Simulation summary

| Formula | Symmetry | Theory | Remark | Result |
|---|---|---|---|---|
| AlB2-type vanadium diboride | P6/mmm, No. 191 | PBE | - | unit cell volume (Z = 1) 23.49 Å³ |
| Ti2Pd3 intermetallic | C2/m, No. 12 | HSE06 | doubtful: it relaxed to a cell whose proportions differ from the given one's by over 8% | unit cell volume (10 atoms) 152.2 Å³; volume per atom 15.22 Å³ |
| tungsten molybdenum silicide WMo4Si3 | I4/mcm, No. 140 | PBEsol | - | unit cell volume 452.3 Å³; number of atoms in the cell 32 |
| FeScF6 | R-3 | HSE06 | doubtful | unit cell volume (hexagonal axes) 368.9 Å³; number of formula units Z 3 |
| iron tetranitride | P-1, No. 2 | PET-OMat-S (machine-learned potential) | - | unit cell volume 36.97 Å³; number of formula units Z 1; volume per atom 7.394 Å³ |
| bismuth selenide | R-3c, No. 167 | r²SCAN | - | unit cell volume (hexagonal axes) 944.4 Å³; number of formula units Z 6 |
| Pd2AgAl intermetallic | P4/mmm, No. 123 | HSE06 | - | unit cell volume 60.68 Å³; number of formula units Z 1 |
| Mg9N2Te6 | I-43m, No. 217 | r2SCAN+rVV10 | - | unit cell volume (Z = 4) 1695 Å³ |
| SiGe | Cm, No. 8 | r2SCAN+rVV10 | - | unit cell volume 511.2 Å³; number of formula units Z 12 |
| Al2GaBAs4 | Pmm2, No. 25 | GFN1-xTB (tight binding) | - | unit cell volume (Z = 1) 158.1 Å³ |
| Mg2YNi2 | I4/mmm | r²SCAN | - | unit cell volume 182.3 Å³; number of formula units Z 2 |
| PaBrCl3 | C2/m, No. 12 | r2SCAN+rVV10 | - | unit cell volume (Z = 4) 548.2 Å³; volume per atom 27.41 Å³ |
| yttrium osmium boride YOs3B2 | P6/mmm, No. 191 | PBE | - | unit cell volume (Z = 1) 80.94 Å³ |
| Ba2OBrI | C2/m | r2SCAN+D4 | - | unit cell volume 766.0 Å³; number of atoms in the cell 20 |
| Rb2Pt(OH)6 | R-3, No. 148 | r²SCAN | - | unit cell volume (hexagonal axes) 495.4 Å³; number of formula units Z 3 |
| Cu3Se2S | Cmcm, No. 63 | r²SCAN | - | unit cell volume (Z = 4) 444.2 Å³ |